DFT results

The (10-2) surface of triclinic Pd4Cu5Sb (P-1) was studied in r²SCAN, where its vacuum work function equals 4.78 eV.

Within optB86b-vdW, hexagonal AlTi4N3 (P63/mmc) is found to have a K0 of 206 GPa. As measured, it has a bulk modulus of 185 GPa (sound velocities).

Within r²SCAN, the a-HfSiO4–BaMg interface (remark: a learned potential made the glass; this method failed a lab check: effective work function on HfO₂) is found to have an eWF of 3.62 eV.

Hf2ZrFe (Cmc21) was studied in SevenNet-0 (machine-learned potential), where its transverse acoustic velocity vT in polycrystalline form equals 1.102 km/s and its Debye temperature derived from elastic moduli equals 138.3 K.

Within r²SCAN, trigonal YMgCuP2 (P3m1) is found to have a maximum phonon frequency of 411 cm-1, a maximum ωLO(Γ) of 407 cm-1, an average phonon wavenumber of 211 cm-1, a Debye characteristic temperature from the first moment of the phonon spectrum of 405 K, a maximum phonon gap width Δω_max of 0 cm-1 and a ZPE of 39.3 meV per atom.

Within r²SCAN, tetragonal ScZrPdIn (P4mm) is found to have a principal EFG component Vzz at the Sc site of 0.11 ×10²¹ V/m², an electric field gradient asymmetry η at the scandium nucleus of 0.00, a size of the Sc NMR quadrupolar coupling CQ of 0.574 MHz, a maximum scandium nuclear quadrupole resonance (NQR) frequency of 0.123 MHz, a principal EFG component Vzz at the Zr site of 1.26 ×10²¹ V/m² and an electric field gradient asymmetry η at the zirconium nucleus of 0.00.

Within r²SCAN, cubic ZrPdAgIn (F-43m) is found to have a K0 of 134 GPa.

Within r²SCAN, tetragonal rutile SnO2 (absolute temperature 600 K) is found to have a cutoff frequency for 50% of the phonon heat transport of 106 cm-1 and a cutoff frequency for 90% of the phonon heat transport of 250 cm-1.

tetragonal TmFePt6 (P4/mmm) was studied in r²SCAN (remark: 4f levels left out), where its calculated Eg equals 0.00 eV.

CH2HgN5 (P21/c) was studied in r2SCAN+rVV10, where its electric field gradient asymmetry η at the carbon nucleus equals 0.33.

Within r2SCAN + SOC, rhombohedral MnMoF6 (R-3) is found to have a Mo orbital moment for magnetization along the c axis of -0.061 Bohr magnetons and a Mo orbital moment for magnetization along the a axis of -0.129 Bohr magnetons.

orthorhombic Pd3Cd2In (Cmmm) was studied in r²SCAN, where its imaginary part of the dielectric constant due to interband transitions at 3 eV equals 6.2 and its imaginary part of the dielectric constant due to interband transitions at 5 eV equals 6.0.